| crystal | symmetry | theory | result |
|---|---|---|---|
| MgFeCrO4 | P4122 | r2SCAN+U | effective density of states for holes at T = 300 K 1e+20 cm^-3; energy separation to the next valence band of the same spin 0.00 eV; absolute energy difference between the majority- and minority-spin VBMs 0.87 eV |
| Mn2TiO4 | P4322 | r2SCAN+U | effective density of states for holes at T = 300 K 8.2e+19 cm^-3; energy separation to the next valence band of the same spin 0.00 eV; absolute energy difference between the majority- and minority-spin VBMs 0.72 eV |
| C2H6BaN4O5 | P2_1/c | r2SCAN+rVV10 | effective density of states for holes at T = 300 K 2.1e+21 cm^-3; energy separation ΔE to the next valence band 0.00 eV |
| Yb2BaO4 | Pnma | r2SCAN | effective density of states for holes at T = 300 K 5.1e+19 cm^-3; energy separation to the next valence band of the same spin 0.00 eV; absolute energy difference between the majority- and minority-spin VBMs 0.51 eV |
| KYbP2O7·2H2O | P2_1/c | r2SCAN | effective density of states for holes at T = 300 K 9.1e+20 cm^-3; energy separation to the next valence band of the same spin 0.00 eV; absolute energy difference between the majority- and minority-spin VBMs 0.14 eV |
| Sr2YbMoO6 | P21/c | r2SCAN+U | effective density of states for holes at T = 300 K 1.7e+20 cm^-3; energy separation to the next valence band of the same spin 0.00 eV; absolute energy difference between the majority- and minority-spin VBMs 1.38 eV |
| CsRa2Ni2F9 | R3m | r2SCAN+U | effective density of states for holes at T = 300 K 2.1e+21 cm^-3; energy separation to the next valence band of the same spin 0.00 eV; absolute energy difference between the majority- and minority-spin VBMs 0.07 eV |
| Fe2Pb3F12 | P-1 | r2SCAN+U | effective density of states for holes at T = 300 K 5.2e+20 cm^-3; energy separation to the next valence band of the same spin 0.00 eV; absolute energy difference between the majority- and minority-spin VBMs 0.01 eV |
| PdFeTi2Sb2 | I-42d | r2SCAN | effective density of states for holes at T = 300 K 1.2e+20 cm^-3; energy separation to the next valence band of the same spin 0.00 eV; absolute energy difference between the majority- and minority-spin VBMs 0.15 eV |
| AuAgC4S4O12F12 | C2/c | r2SCAN+rVV10 | effective density of states for holes at T = 300 K 5.4e+20 cm^-3; energy separation ΔE to the next valence band 0.00 eV |
| Cu3Ag2F8 | C2/m | r2SCAN | effective density of states for holes at T = 300 K 1.1e+20 cm^-3; energy separation to the next valence band of the same spin 0.03 eV; absolute energy difference between the majority- and minority-spin VBMs 0.30 eV |
| MgMn3(P2O7)2 | P21/c | r2SCAN+U | effective density of states for holes at T = 300 K 2.2e+21 cm^-3; energy separation to the next valence band of the same spin 0.00 eV; absolute energy difference between the majority- and minority-spin VBMs 0.29 eV |
| SrXe3F18P2 | C2/m | r2SCAN+rVV10 | effective density of states for holes at T = 300 K 2.4e+21 cm^-3; energy separation ΔE to the next valence band 0.00 eV |
| MnO2 | P63mc | r2SCAN+U+rVV10 | effective density of states for holes at T = 300 K 1.2e+21 cm^-3; energy separation to the next valence band of the same spin 0.00 eV; absolute energy difference between the majority- and minority-spin VBMs 0.18 eV |
| Al4Mn13Sb2Si2O28 | C2/m | r2SCAN+U | effective density of states for holes at T = 300 K 9.2e+20 cm^-3; energy separation to the next valence band of the same spin 0.00 eV; absolute energy difference between the majority- and minority-spin VBMs 0.01 eV |
| K2CeNb5O15 | P4/mbm | r2SCAN+U | effective density of states for holes at T = 300 K 9.4e+20 cm^-3; energy separation to the next valence band of the same spin 0.00 eV; absolute energy difference between the majority- and minority-spin VBMs 1.86 eV |